{"formula": "Cu2MgCl4", "sg": "No. 5", "xc": "GFN1-xTB (tight binding)", "unit cell volume (Z = 2) [Å³]": 324.5}
{"formula": "CsCl-type TmCd", "xc": "DFT-PBEsol", "unit cell volume (2 atoms) [Å³]": 50.62}
{"formula": "NaCu4P3", "sg": "No. 166", "xc": "DFT-HSE06", "unit cell volume (hexagonal axes, 24 atoms) [Å³]": 389.8, "volume per atom [Å³]": 16.24}
{"formula": "B1 scandium monosulfide", "xc": "DFT-r2SCAN", "unit cell volume (Z = 4) [Å³]": 142.0}
{"formula": "TlGaTe2 (thallium gallium telluride)", "sg": "No. 140", "xc": "SCAN", "unit cell volume (Z = 4) [Å³]": 500.6}
{"formula": "MgCdTe2", "sg": "No. 115", "xc": "r2SCAN+D3(BJ)", "unit cell volume (4 atoms) [Å³]": 134.9}
{"formula": "Li2RuTaO6", "sg": "No. 7", "xc": "DFT-r2SCAN", "unit cell volume (20 atoms) [Å³]": 202.0}
{"formula": "NbRuFe4", "sg": "No. 216", "xc": "TM", "unit cell volume (Z = 4) [Å³]": 295.1, "volume per atom [Å³]": 12.30}
{"formula": "Cr2TiTe4", "sg": "No. 12", "xc": "DFT-PBE", "unit cell volume (Z = 2) [Å³]": 349.7}
{"formula": "GeSb (germanium antimonide)", "sg": "No. 221", "xc": "PET-OMAD-S (machine-learned potential)", "unit cell volume [Å³]": 44.32, "number of atoms in the cell": 2}
{"formula": "CsCuTe", "sg": "No. 187", "xc": "DFT-r2SCAN", "unit cell volume (3 atoms) [Å³]": 101.0, "volume per atom [Å³]": 33.67}
{"formula": "InScY4N6", "sg": "No. 187", "xc": "MACE-MPA-0 (machine-learned potential)", "unit cell volume (12 atoms) [Å³]": 196.2}
{"formula": "TaNbP2", "sg": "Imm2", "xc": "DFT-PBEsol", "unit cell volume [Å³]": 124.0, "number of atoms in the cell": 8, "volume per atom [Å³]": 15.50}
{"formula": "Pb2STe", "sg": "No. 12", "xc": "PET-OMat-S (machine-learned potential)", "unit cell volume (8 atoms) [Å³]": 248.1, "volume per atom [Å³]": 31.02}
{"formula": "TiNb3B4", "sg": "No. 25", "xc": "optB86b-vdW", "unit cell volume (8 atoms) [Å³]": 89.90, "volume per atom [Å³]": 11.24}
{"formula": "MoPt4", "sg": "No. 87", "xc": "DFT-HSE06", "unit cell volume [Å³]": 150.0, "number of formula units Z": 2}